Calculated properties

Calculations on an interstitial H atom (H_i) in SnS2 [R-3m, No. 166] (in the growth regime where the defect forms most readily) with r2SCAN+rVV10 with HSE06 band edges (remark: further charges may be stable) yield a formation energy with the Fermi level at midgap of 0.61 eV. With DFT-r2SCAN, we obtain for NiCu3 [C2/m, No. 12] a mean Bader effective charge Q_B of Ni of -0.08 e and a mean Bader effective charge Q_B of Cu of 0.03 e. Calculations on Sr2In3 [Cmce] with DFT-r2SCAN yield a real relative permittivity (n² − k²) at 633 nm of -5.0 and an imaginary permittivity ε″ at 633 nm of 18. With r2SCAN+SOC, we obtain for Co3Ir [Pmmn, No. 59] a magnetocrystalline anisotropy constant of 1.33 MJ/m³, a magneto-crystalline anisotropy energy E_MCA of 0.13 meV per magnetic atom, a κ (magnetic hardness) of 0.81, a theoretical maximum energy product of 508 kJ/m³ and a spin-only magnetisation of 1.60 T. Calculations on Ca11Mg9Zn4 [Cmmm, No. 65] with DFT-r2SCAN yield a DOS(E_F) of 0.81 per eV per atom. Calculations on Cs3RbCd2Sn2 [Pm] with DFT-r2SCAN yield a formation energy relative to the convex hull of 2 meV atom⁻¹, a cohesive energy (E_coh) of 1.73 eV atom⁻¹, a D_calc of 4.30 g cm⁻³ and an E_form (SOC) of -0.295 eV atom⁻¹. With DFT-r2SCAN, we obtain for Nb2Co3Ru3 [Pmmm, No. 47] an average QTAIM atomic volume of Nb of 12.2 Å^3, an average QTAIM atomic volume of Co of 12.0 Å^3 and an average QTAIM atomic volume of Ru of 15.9 Å^3. With DFT (LDA), we obtain for Rb2PdF3Cl [Amm2, No. 38] a computed lowest direct band-gap energy E_dir of 1.567 eV. With B1WC, we obtain for Ag3CuAl4Te8 [P-4, No. 81] a computed band gap of 2.03 eV. With PBEsol+DMFT, we obtain for a neutral Ag antisite on the Cr site (Ag_Cr) in AgCrTiS4 [I212121, No. 24] (28-atom supercell) a largest paramagnetic-state d-shell local moment at long times of 3.049 Bohr magnetons and a largest instantaneous d-shell magnetic moment of 3.279 Bohr magnetons. With DFT-r2SCAN, we obtain for a TbMoO4F(001) slab [P21/c, No. 14] a surface energy of 0.66 J/m². With DFT-r2SCAN, we obtain for pyrochlore Lu2Ti2O7 an E_f of -3.60 eV atom⁻¹. Calculations on LaNiAgSi2 [P4/nmm, No. 129] with r2SCAN+rVV10 yield an average DOS within approximately ±0.4 eV of the Fermi level of 0.349 states/eV per atom. With DFT-PBEsol, we obtain for Na9Ag3Sb4O16 [P2] (remark: doubtful: the cell and its end members may not have kept one structure) an energy of mixing ΔE_mix (reference states: Ag3SbO4 and Na3SbO4, both in space group P4122) of 1.631 meV atom⁻¹. With DFT-r2SCAN, we obtain for CdZn2(PO4)2 [P-1, No. 2] a formation energy relative to the convex hull of 8 meV atom⁻¹, a cohesive energy (E_coh) of 4.67 eV atom⁻¹ and a D_calc of 4.71 g cm⁻³. Calculations on Ba5Al2Sn5 [C2/m, No. 12] with DFT-r2SCAN yield a Ba 5d partial density of states at the Fermi level per eV per Ba atom of 0.32, an Al 3p partial density of states at the Fermi level per eV per Al atom of 0.25, a Sn 5s partial density of states at the Fermi level per eV per Sn atom of 0.028 and a Sn 5p partial density of states at the Fermi level per eV per Sn atom of 0.46.